Formula; Space group; Functional; Volume [Å³ per atom]
calcium imide (CaNH); Pnma, no. 62; DFT (PBE); 12.0